First-principles data

| formula | symmetry | method | calculated bandgap [eV] |
|---|---|---|---|
| Pb2CaBr5Cl | Cm, No. 8 | HSE06 | 4.31 |
| NbCsRb2O4 | I-42m, No. 121 | PBE0 | 5.59 |